CsHICl [Pm, no. 6] was studied in r²SCAN+rVV10 shifted to the HSE06 gap, where its E_onset (direct absorption, α = 1/μm) equals 5.14 eV, its calculated onset energy in excess of the band gap E_g equals 0.15 eV, its E_onset (direct absorption, α = 10/μm) equals 5.76 eV, its direct-transition absorption coefficient α(589 nm) equals 0.00 per μm and its limiting efficiency of a 0.5-micrometre-thick solar cell based on the direct absorption spectrum equals 0.0 %.